{"formula": "RbTlIn2Cl4", "sg": "P2/m", "xc": "MN15-L", "remark": "doubtful", "electron effective mass m* [mₑ]": 0.39}
{"formula": "AgCu2Se4V", "sg": "P-42m", "xc": "r2SCAN", "electron effective mass m* [mₑ]": 3.00}